When rock-salt MgSe [Fm-3m] is calculated with PBEsol, the volume of the conventional unit cell is 161.7 Å³ and the number of formula units Z is 4.

We ran PET-OMat-S (machine-learned potential) on Bi₃Sc₉C₂N [P3̄m1] and found that its volume of the conventional unit cell is 283.1 Å³, its number of atoms in the cell is 15 and its volume per atom is 18.88 Å³.